V3ZnN (Cmcm) was studied in r²SCAN, where its density of states at the Fermi level equals 0.40 per eV per atom.